{"formula": "Sr₂MgIn₃", "sg": "Cm", "xc": "DFT-PBEsol", "volume of the conventional unit cell [Å³]": 348.9, "number of atoms in the cell": 12}